Computed values

G₀W₀@r2SCAN, with spin-orbit coupling where it matters, at 300 K predicts that As2S3 (P21/c) (start: r²SCAN, carriers: holes) has a DOS mass of holes mdh from G0W0 quasiparticle bands of 1.77 m0.